Calculated properties

Crystal; Symmetry; Method; Conventional cell volume [Å³]; Number of formula units Z; Volume per atom [Å³]
La2SiO4Se; Pbcm; r2SCAN meta-GGA; 519.7; 4; 16.24